Simulation summary

spinel hafnium(IV) nitride / SevenNet-l3i5 (machine-learned potential) / unit cell volume (Z = 8) 746.3 Å³
tetragonal Nb2Si in I4/mcm, No. 140 / PET-OMat-S (machine-learned potential) / unit cell volume (Z = 4) 198.6 Å³
RbAg3Au2 in P6/mmm / r2SCAN meta-GGA / unit cell volume 134.5 Å³ / number of atoms in the cell 6
monoclinic Cs2KInCl4 in P2/m, No. 10 / DFT-LDA / unit cell volume 265.5 Å³ / number of atoms in the cell 8
tetragonal Ti4AlN4 in I4/m, No. 87 / r2SCAN meta-GGA / unit cell volume (18 atoms) 184.9 Å³
trigonal CdMgSSe in P3m1, No. 156 / GGA-PBE / unit cell volume 211.1 Å³ / number of formula units Z 2 / volume per atom 26.39 Å³
NaNb3O8 in C2/c / r2SCAN+D3(BJ) / unit cell volume 579.9 Å³ / number of atoms in the cell 48
rhombohedral Y6IrO12 in R-3, No. 148 / r2SCAN meta-GGA / unit cell volume (hexagonal axes) 768.4 Å³ / number of formula units Z 3 / volume per atom 13.48 Å³
Al8AsP3Sb4 in C2 / SevenNet-0 (machine-learned potential) / unit cell volume 804.9 Å³ / number of formula units Z 2
B2 ZrRu in Pm-3m / MACE-MPA-0 (machine-learned potential) / unit cell volume 35.21 Å³ / number of atoms in the cell 2 / volume per atom 17.60 Å³
monoclinic CuCd2I5 in P21/m, No. 11 / r2SCAN+rVV10 / unit cell volume (16 atoms) 544.8 Å³
tetragonal Hf3Fe2Ni in P4/mmm, No. 123 / PET-OMat-S (machine-learned potential) / unit cell volume 93.68 Å³ / number of formula units Z 1
C14H9Cl3N2OS in P-1 / r2SCAN+rVV10 / unit cell volume 730.2 Å³ / number of formula units Z 2
C19H31ClN2O in P1 / r2SCAN+rVV10 / unit cell volume (Z = 1) 450.4 Å³
zinc-blende mercuric sulfide / GGA-PBEsol / unit cell volume 203.8 Å³ / number of formula units Z 4 / volume per atom 25.47 Å³
tetragonal SnGe2Si in I-42d, No. 122 / r2SCAN meta-GGA / unit cell volume 394.4 Å³ / number of atoms in the cell 16 / volume per atom 24.65 Å³
vacancy-ordered double perovskite cesium titanium(IV) iodide / rev-vdW-DF2 / unit cell volume (36 atoms) 1481 Å³
monoclinic ZrTi3Si2Ge2 in Pm, No. 6 / r2SCAN meta-GGA / unit cell volume 128.8 Å³ / number of atoms in the cell 8 / volume per atom 16.11 Å³
orthorhombic Eu4LuSn3S12 in Pmc21, No. 26 / r2SCAN meta-GGA / unit cell volume 906.8 Å³ / number of atoms in the cell 40
ZrTaSi2 in P21/m / GGA-PBEsol / unit cell volume 128.2 Å³ / number of atoms in the cell 8 / volume per atom 16.02 Å³
rhombohedral GaAlSb2 in R3m, No. 160 / PET-MAD-S 1.6 (machine-learned potential) / unit cell volume (hexagonal axes) 350.9 Å³ / number of formula units Z 3
pyrochlore Y2Ge2O7 in Fd-3m / HSE06 hybrid DFT / unit cell volume (Z = 8) 968.9 Å³
orthorhombic Sc2Al2AsS3 in Imm2, No. 44 / r2SCAN meta-GGA / unit cell volume 292.6 Å³ / number of atoms in the cell 16
tetragonal Mo4NbN4 in I4/m, No. 87 / MACE-MPA-0 (machine-learned potential) / unit cell volume 199.3 Å³ / number of formula units Z 2